* wurtzite indium antimonide, hydrogen in an interstitial position (H_i): the study of a defect (r²SCAN+rVV10, against HSE06's band edges) defect's formation energy in mid-gap, under the growth that favours it 1.79 eV
* Cu2InGaTe4 (space group I-4): r2SCAN bulk modulus 52 GPa